When Sm2Fe12P7 in P-6 is calculated with DFT (PBE), the unit-cell volume (Z = 1) is 257.2 Å³ and the volume per atom is 12.25 Å³.

When Ba₂O₆RuTi in P4/mmm is calculated with DFT (PBE), the unit-cell volume (10 atoms) is 131.2 Å³ and the volume per atom is 13.12 Å³.

We ran r2SCAN meta-GGA on zinc-blende copper(I) chloride in F4̄3m and found that its unit-cell volume is 153.8 Å³, its number of formula units Z is 4 and its volume per atom is 19.22 Å³.

We ran r2SCAN+U on LaMnO₆SnSr in P1 and found that its unit-cell volume (Z = 2) is 257.0 Å³.

When LaSe₃ in Cmcm is calculated with r2SCAN+rVV10, the unit-cell volume is 406.9 Å³ and the number of formula units Z is 4.

We ran r2SCAN0 on Li2BeCl4 in Fd-3m and found that its unit-cell volume is 977.2 Å³, its number of atoms in the cell is 56 and its volume per atom is 17.45 Å³.

When ordered Cd₀.₅Zn₀.₅S₀.₅Se₀.₅ in P3m1 is calculated with DFT-LDA, the unit-cell volume is 274.3 Å³ and the number of atoms in the cell is 12.

When Ni₂S in Cmc2₁ is calculated with r2SCAN meta-GGA, the unit-cell volume is 155.0 Å³ and the number of formula units Z is 4.